* C14H9I (Pnma, #62): vdW-DF2 unit-cell volume (Z = 4) 1130 Å³
* rutile TiO2 (P42/mnm): Buckingham (force field) cell volume 60.73 Å³, number of atoms in the cell 6
* CaOsO4 (I41/a, #88): hybrid DFT (HSE06) volume of the unit cell (24 atoms) 314.8 Å³
* BaMnGe (P4/nmm, #129): DFT (r2SCAN) volume of the unit cell (Z = 2) 161.5 Å³, volume per atom 26.91 Å³
* LaSnI (C2/m, #12): r²SCAN+rVV10 unit cell volume 443.0 Å³, number of formula units Z 4, volume per atom 36.92 Å³
* ordered Ba0.2Sr0.8O (C2/m, #12): r²SCAN+U conventional cell volume (20 atoms) 359.8 Å³
* BaAgCuAs2 (P4/nmm, #129): DFT-PBEsol unit-cell volume 206.0 Å³, number of formula units Z 2
* ZrPdSi (Pnma, #62): PET-OMat-S (machine-learned potential) unit cell volume 199.2 Å³, number of atoms in the cell 12